Computed values

In2S (space group Fmm2) was studied in DFT (PBEsol), where its DOS within ~0.2 eV of E_F equals 0.316 states/eV per atom and its average electron speed at the Fermi level equals 7.199 10⁵ m/s.

tetragonal Ti4WCo5 (space group P4/mmm) was studied in MS-B86bl, where its DOS within ~0.2 eV of E_F equals 0.696 states/eV per atom and its maximum local spin moment equals 1.220 μB.

Within r²SCAN+rVV10, trigonal In2AlNSb2 (space group P3m1) (6 GPa) is found to have a DOS within ~0.2 eV of E_F of 0.165 states/eV per atom.

Cr2PdS6 (space group P-31m) (at 2 GPa) was studied in MS-B86bl, where its DOS within ~0.2 eV of E_F equals 0.479 states/eV per atom, its degree of spin polarisation around E_F equals 57.81 % and its maximum local spin moment equals 2.643 μB.

Ba4ZnCd (space group Cmmm) (-1.5% biaxial strain in the (001) plane) was studied in r²SCAN+SOC, where its DOS within ~0.2 eV of E_F equals 1.020 states/eV per atom, its strain energy per atom equals 2.027 meV per atom and its average in-plane stress (tensile positive) equals -0.476 GPa.

Nb6GaSn (space group Pm-3) (on the lattice of Nb6AlGa) was studied in DFT (r2SCAN), where its DOS within ~0.2 eV of E_F equals 1.374 states/eV per atom.

Within r²SCAN+SOC, tetragonal WRu3 (space group I4/mmm) is found to have a DOS within ~0.2 eV of E_F of 0.811 states/eV per atom and an average electron speed at the Fermi level of 4.984 10⁵ m/s.

Within r²SCAN+SOC, tetragonal La2ZnGa3Al4 (space group P-4m2) is found to have a DOS within ~0.2 eV of E_F of 0.391 states/eV per atom.

hexagonal Hf3Zr3FeBi2 (space group P-62m) was studied in MGGAC, where its DOS within ~0.2 eV of E_F equals 0.843 states/eV per atom.

Within rev-vdW-DF2, Ti2FePt (space group P4/mmm) is found to have a DOS within ~0.2 eV of E_F of 0.962 states/eV per atom and an average electron speed at the Fermi level of 2.509 10⁵ m/s.

tetragonal NbV4Mn5 (space group P4/mmm) was studied in HSEsol, where its DOS within ~0.2 eV of E_F equals 0.186 states/eV per atom.

Within DFT (LDA), NiGe (space group Pmmn) is found to have a DOS within ~0.2 eV of E_F of 0.307 states/eV per atom and an average electron speed at the Fermi level of 6.038 10⁵ m/s.